First-principles data

Calculations on RbNaCd2Sb2 (P-3m1) with r2SCAN+rVV10 yield a cell volume of 182.6 Å³ and a number of formula units Z of 1.
With GGA-PBEsol, we obtain for V3Mo (Cmcm) a unit cell volume (Z = 4) of 215.8 Å³.
With PET-MAD-S 1.6 (machine-learned potential), we obtain for SrTl (Pm-3m) a unit-cell volume of 66.74 Å³ and a number of atoms in the cell of 2.
With HSE06, we obtain for Ga3 In1 O6 (Cm, no. 8) a conventional cell volume (20 atoms) of 228.4 Å³ and a volume per atom of 11.42 Å³.